[r2SCAN+SOC] MoSi2-type Ti2Zn: calculated electronic band gap = 0.00 eV
[DFT (PBEsol)] AuHfMoTi in #99: calculated electronic band gap = 0.00 eV
[r2SCAN meta-GGA] MoIr5 in Cmmm: calculated electronic band gap = 0.00 eV
[GW (G0W0 from r2SCAN)] perovskite KZnF3 in Pm-3m: calculated electronic band gap = 8.36 eV
[r2SCAN+rVV10] InSe2Y3 in #71: calculated electronic band gap = 0.00 eV
[PBEsol+DMFT] AlBMn in #12: calculated electronic band gap = 0.00 eV
[r2SCAN meta-GGA] Al4NbSc in #216: calculated electronic band gap = 0.00 eV
[r2SCAN meta-GGA] Co2CuY in #160: calculated electronic band gap = 0.00 eV
[HSE06 hybrid DFT] CaMnCoC2 in I-4m2: calculated electronic band gap = 0.00 eV
[evGW0@r2SCAN] Ag6AsO8P in #146, -3% equibiaxial strain in (10-10) (remark: doubtful: the cells may differ in a second way, such as a distortion that only some of them made, so their differences needn't come from the stated change): calculated electronic band gap = 1.74 eV
[HSE06 hybrid DFT] MnO6Sr2Ti in #221: calculated electronic band gap = 1.95 eV
[HSE06@PBE] PbCdS2 in P3m1: calculated electronic band gap = 1.83 eV
[r2SCAN meta-GGA] Nb7S8 in #156: calculated electronic band gap = 0.00 eV
[r2SCAN meta-GGA] TaRuFeZn in Imm2: calculated electronic band gap = 0.00 eV
[optB86b-vdW] HfTaW4 in #65, constrained to the TiTaW4 lattice: calculated electronic band gap = 0.00 eV
[HSE06+D3(BJ)] Hf3NbSe8 in #187, constrained to the Mo3NbSe8 lattice: calculated electronic band gap = 0.00 eV
[HSE06 hybrid DFT] YBCO (Ba2YCu3O7): calculated electronic band gap = 0.00 eV
[HSE06 hybrid DFT] CrVSe3 in R-3: calculated electronic band gap = 0.51 eV
[r2SCAN meta-GGA] Be2NiSe4Si in #82: calculated electronic band gap = 0.61 eV
[HSE06 hybrid DFT] Mg5HgSTe5 in Pmm2: calculated electronic band gap = 2.13 eV
[HSE06 hybrid DFT] As4Mn2TiV in #10: calculated electronic band gap = 0.00 eV
[r2SCAN meta-GGA] GaRhTi6 in #38: calculated electronic band gap = 0.00 eV
[HSE06 hybrid DFT] Ba2O6PtSn in #166: calculated electronic band gap = 2.76 eV
[HSE06 hybrid DFT] Br2Cs2F2Pb in #139: calculated electronic band gap = 4.21 eV
[HISS] Cd2GeSiAs4 in I-42m (remark: doubtful): calculated electronic band gap = 0.21 eV
[HSE06 hybrid DFT] NaNbO2 in #194: calculated electronic band gap = 2.27 eV
[HISS] CdMg2S5Zn2 in #119: calculated electronic band gap = 3.94 eV
[GW (G0W0 from r2SCAN)] Hg2MgS6Zn3 in #8: calculated electronic band gap = 2.25 eV
[HSE06 hybrid DFT] Pd3Zr in #221, constrained to the TiPd3 lattice: calculated electronic band gap = 0.00 eV
[r2SCAN meta-GGA] AlN3Sc2 in #71, uniaxial strain ε = +2.4% along [010]: calculated electronic band gap = 0.95 eV
[r2SCAN+rVV10] FrCuCmS3 in #63: calculated electronic band gap = 0.00 eV
[HSE06 hybrid DFT] SbTeSe in C2/m: calculated electronic band gap = 0.82 eV